DFT results

Task: estimate the r2SCAN with HSE06 band edges result for a strontium vacancy in tetragonal Sr3O(CO4) (I4/mcm, no. 140) (8h position, fractional coordinates 0.18, 0.68, 0) (remark: further charges may be stable).
Answer: unpaired electrons (charge +2) 0.00, unpaired electrons (charge +1) 1, unpaired electrons (charge -1) 1 and unpaired electrons (charge -2) 0.00

Q: What does r2SCAN with HSE06 band edges give for sodium substituting for zirconium in ordered Hf0.5Zr0.5O2 (P2_1, no. 4)?
A: The unpaired electrons (charge 0) is 1, the unpaired electrons (charge -1) is 0.00, the unpaired electrons (charge -2) is 1 and the unpaired electrons (charge -3) is 0.00.

Q: What does r2SCAN with HSE06 band edges give for nitrogen substituting for oxygen in monoclinic LuBiO3 (lutetium bismuth oxide) (C2/c, no. 15) (frac. coords [0.08, 0.17, 0.08], Wyckoff symbol 8f)?
A: The unpaired electrons (charge +1) is 0.00, the unpaired electrons (charge 0) is 1 and the unpaired electrons (charge -1) is 0.00.

Task: estimate the r2SCAN with HSE06 band edges result for beryllium substituting for boron in H-lanthanum borate.
Answer: unpaired electrons (charge +1) 0.00, unpaired electrons (charge 0) 1 and unpaired electrons (charge -1) 0.00